Simulation summary

compound; space group; system; theory; result
B₂NAs; P4̄m2; -; PET-OMAD-S (machine-learned potential); average volume per atom 10 Å3/atom
D022 TiAl₃; I4/mmm; +1.5% biaxial strain in the (001) plane; r²SCAN; average volume per atom 16 Å3/atom
CuZn(OH)4; Pm; -; HSE; calculated minimum direct band gap 3.62 eV
OsBe; Pm3̄m; -; r²SCAN; "crystallographic density D_x 15.29 g/cm^3; cohesive energy (E_coh) 5.97 eV/atom; DOS(E_F) 0.71 per eV per atom"